First-principles data

We ran GGA-PBE on TaNbP2 in C2 and found that its conventional cell volume is 382.7 Å³ and its number of atoms in the cell is 24.
When Ag4GaAl7 in P-3m1 is calculated with r²SCAN, the conventional cell volume is 197.2 Å³, the number of formula units Z is 1 and the volume per atom is 16.43 Å³.
We ran r²SCAN on NdPdTl in P-62m and found that its conventional cell volume (9 atoms) is 211.9 Å³ and its volume per atom is 23.54 Å³.
When MgCd2Zn3Te6 in P3m1 is calculated with HSE, the conventional cell volume is 382.3 Å³ and the number of formula units Z is 1.
When molybdenum trisulfide (MoS3) in Pc is calculated with r2SCAN+rVV10, the conventional cell volume (Z = 12) is 954.2 Å³.
We ran MACE-MPA-0 (machine-learned potential) on Bi2Sb4O8S in P-1 and found that its conventional cell volume is 315.2 Å³ and its number of atoms in the cell is 15.
When iron rhodium (FeRh) in Pmma is calculated with GGA-PBEsol (remark: not the ground state), the conventional cell volume is 48.48 Å³ and the number of formula units Z is 2.
We ran r2SCAN+U on K5Co2O6 in C2/c and found that its conventional cell volume (52 atoms) is 954.2 Å³ and its volume per atom is 18.35 Å³.
We ran r²SCAN on Mn5SeTe4 in I-4m2 (remark: not the ground state) and found that its conventional cell volume is 620.9 Å³ and its number of formula units Z is 2.
When SrV10O15 in Cmce is calculated with r2SCAN+U, the conventional cell volume is 1112 Å³, the number of atoms in the cell is 104 and the volume per atom is 10.69 Å³.
We ran MS-PBEl on Mg2Cd3O5 in Imm2 and found that its conventional cell volume is 295.4 Å³ and its number of atoms in the cell is 20.
When Li2HgSiO4 in Pnma is calculated with r²SCAN, the conventional cell volume (Z = 4) is 360.3 Å³.
We ran WC on Ga4As3P in P-43m and found that its conventional cell volume is 180.4 Å³ and its number of atoms in the cell is 8.
We ran MACE-MPA-0 (machine-learned potential) on LaAg2Al3 in P6/mmm and found that its conventional cell volume is 120.3 Å³ and its number of formula units Z is 1.
When CsO3Cl in P2_1/m is calculated with MACE-MPA-0 (machine-learned potential), the conventional cell volume (10 atoms) is 240.1 Å³ and the volume per atom is 24.01 Å³.
We ran SevenNet-0 (machine-learned potential) on Al6N5Sb in P3m1 and found that its conventional cell volume is 156.8 Å³ and its number of atoms in the cell is 12.
When Fe7Ni in Fm-3m is calculated with HSE (remark: not the ground state), the conventional cell volume (32 atoms) is 400.0 Å³ and the volume per atom is 12.50 Å³.
When SrPtAs2O5 in C2/c is calculated with r²SCAN, the conventional cell volume (Z = 8) is 1130 Å³.
We ran GGA-PBEsol on Pr2O2Se in P-3m1 and found that its conventional cell volume is 91.92 Å³ and its number of formula units Z is 1.
We ran DFT-LDA on strontium hydride iodide (SrHI) in P4/nmm and found that its conventional cell volume (Z = 2) is 141.0 Å³ and its volume per atom is 23.50 Å³.
When scandium phosphide (ScP) in P6_3/mmc is calculated with GGA-PBEsol, the conventional cell volume (Z = 4) is 147.5 Å³.
When Zr6Te5 in Amm2 is calculated with r2SCAN+rVV10, the conventional cell volume is 542.3 Å³, the number of atoms in the cell is 22 and the volume per atom is 24.65 Å³.
When MgAl2Te4 in I-42m is calculated with r2SCAN+rVV10, the conventional cell volume is 447.2 Å³ and the number of atoms in the cell is 14.
We ran HSE on Nb6IrNi in Pm-3 and found that its conventional cell volume (8 atoms) is 131.8 Å³ and its volume per atom is 16.47 Å³.